Computed values

With r2SCAN+rVV10, we obtain for Sb substituting for S (site 1 of 3) in In2S3 (I41/amd) (1 in 24) a substitution energy E_sub of 3.0 eV.

With HSE06, we obtain for the Sb_Sn defect in CoB₂SnO₆ (R3̄) (substituted fraction x = 1/4) (remark: doubtful: it includes the strain energy of another functional's geometry) a substitution energy E_sub of 2.4 eV.

With LDA, we obtain for Cd substituting for Pd in ZrPdSi (Pnma) (1 in 8) (remark: doubtful: it includes the strain energy of another functional's geometry) a substitution energy E_sub of 2.2 eV.

With PBEsol, we obtain for the Ni_Si defect in La₄Si₂Sb (I4̄2d) (substituted fraction x = 1/8) a substitution energy E_sub of 1.6 eV.

Calculations on the Ag_Si defect in α-iron disilicide (substituted fraction x = 1/16) with MS-PBEl (remark: doubtful: it includes the strain energy of another functional's geometry) yield a substitution energy E_sub of 1.5 eV.

With HSE06, we obtain for the Sb_Sn defect in Pb₈Sn₂S₅Se₅ (P1̄) (substituted fraction x = 1/4) (remark: doubtful: it includes the strain energy of another functional's geometry) a substitution energy E_sub of 1.2 eV.

With r2SCAN+rVV10, we obtain for the Bi_Te defect (site 1 of 3) in ordered Hg₀.₂₅Zn₀.₇₅Te (Pmn2₁) (substituted fraction x = 1/16) a substitution energy E_sub of 1.9 eV.

Calculations on the Pb_Mg defect in MgPt₂ (I4₁/amd) (substituted fraction x = 1/8) with LDA (remark: doubtful: it includes the strain energy of another functional's geometry) yield a substitution energy E_sub of 2.0 eV.

Calculations on the W_Ta defect (site 1 of 3) in TiTa₃Nb₂C₃ (P3m1) (substituted fraction x = 1/12) with PET-OMat-S (machine-learned potential) yield a substitution energy E_sub of 0.5 eV.

Calculations on the Cd_Al defect (next to 8 Al and 4 W) in Ti₂WAgAl₈ (P4mm) (substituted fraction x = 1/16) with r2SCAN (remark: doubtful: the cells may be in different spin or electronic states, so their differences needn't come from the stated change) yield a substitution energy E_sub of 1.0 eV.

Calculations on Ge substituting for In (8-fold site) in Sr3Mg2In9 (C2/m) (1 in 18) with SevenNet-0 (machine-learned potential) yield a substitution energy E_sub of 0.1 eV.

Calculations on the Ir_Rh defect in La₇Rh₃ (P6₃mc) (substituted fraction x = 1/12) with mBEEF (remark: doubtful: it includes the strain energy of another functional's geometry) yield a substitution energy E_sub of 0.0 eV.

Calculations on the Pb_In defect in InGaSSe (P2/m) (substituted fraction x = 1/8) with LDA (remark: doubtful: it includes the strain energy of another functional's geometry) yield a substitution energy E_sub of 0.9 eV.

Calculations on a vanadium-for-P substitution (site 1 of 5) in BeP₂ (beryllium diphosphide) (C2/c) (substituted fraction x = 1/16) with r2SCAN+rVV10 yield a substitution energy E_sub of 3.1 eV.

With HSE06, we obtain for the Sn_In defect in Sr₃MgIn (C2/c) (substituted fraction x = 1/6) a substitution energy E_sub of -0.6 eV.

With SevenNet-l3i5 (machine-learned potential), we obtain for B substituting for C in TiNb4C4 (I4/m) (1 in 16) a substitution energy E_sub of 0.3 eV.